vdW-DF-cx gives ordered Si0.5Sn0.5 (space group Pm-3m, No. 221) a unit cell volume of 41.67 Å³, a number of atoms in the cell of 2 and a volume per atom of 20.84 Å³.